- ZrWS4 [Cmm2, orthorhombic]: vdW-DF3-opt1 cell volume V (Z = 2) 237.2 Å³, volume per atom 19.76 Å³
- HfPdIn [Cmcm]: MACE-MPA-0 (machine-learned potential) unit-cell volume (Z = 4) 229.9 Å³, volume per atom 19.16 Å³
- TaGe2 [Pnma, orthorhombic]: HSE12 volume of the conventional unit cell 200.0 Å³, number of atoms in the cell 12, volume per atom 16.67 Å³
- CuPt6Zr [P4/mmm, tetragonal]: DFT-PBEsol unit cell volume (Z = 1) 120.5 Å³, volume per atom 15.06 Å³
- Co2B [I4/mcm]: DFT-PBEsol cell volume V (12 atoms) 100.3 Å³
- B2 TiRu [Pm-3m]: DFT (LDA) volume of the conventional unit cell 27.56 Å³, number of atoms in the cell 2
- HfTi3 [Imm2]: PET-MAD-S 1.6 (machine-learned potential) volume of the conventional unit cell 150.6 Å³, number of atoms in the cell 8, volume per atom 18.82 Å³
- BiPbAsTe [P4/mmm, tetragonal]: r2SCAN+rVV10 cell volume V (4 atoms) 120.4 Å³
- Ga5InP3Sb3 [P3m1, trigonal]: DFT-r2SCAN unit cell volume 304.6 Å³, number of formula units Z 1
- Ni9BaSb5 [P63/mmc, hexagonal]: DFT-PBE unit cell volume 525.6 Å³, number of formula units Z 2
- Cd4S2SeTe [P-4m2, tetragonal]: Stillinger-Weber (force field) unit cell volume 221.0 Å³, number of formula units Z 1
- Co3RhO8 [R-3m]: rVV10 (remark: doubtful) unit cell volume (hexagonal axes, Z = 3) 378.9 Å³
- Ni2HgO4 [I41/a, tetragonal]: r2SCAN+U conventional cell volume (28 atoms) 315.0 Å³
- ε-SnCu3 [Pmmn, orthorhombic]: DFT-HSE06 cell volume (8 atoms) 115.3 Å³
- 2H-NbTe2: r2SCAN+rVV10 cell volume V 164.7 Å³, number of formula units Z 2, volume per atom 27.45 Å³
- CsCl-type AlRu: rev-vdW-DF2 unit-cell volume 26.75 Å³, number of formula units Z 1, volume per atom 13.37 Å³
- Fe8V8Hf6Si7 [Fm-3m, cubic]: DFT-PBE unit cell volume (Z = 4) 1650 Å³, volume per atom 14.22 Å³
- Be7CdS5Se3 [P3m1, trigonal]: DFT-PBEsol unit cell volume 260.9 Å³, number of atoms in the cell 16
- MnAgZnIn [P4mm]: DFT-r2SCAN conventional cell volume 67.61 Å³, number of atoms in the cell 4
- SnGeSi4 [P3m1, trigonal]: GFN1-xTB (tight binding) unit cell volume (6 atoms) 143.3 Å³
- Sc6CN2 [P-31m, trigonal]: DFT-PBEsol cell volume (9 atoms) 146.6 Å³
- Cr2Ca6O [Fm-3m, cubic]: DFT-HSE06 (remark: not the ground state) conventional cell volume (Z = 4) 1045 Å³
- LiCsS [P63/mmc, hexagonal]: DFT-PBEsol unit-cell volume (6 atoms) 160.6 Å³
- orthorhombic FeSi2: revTPSS volume of the unit cell (48 atoms) 579.4 Å³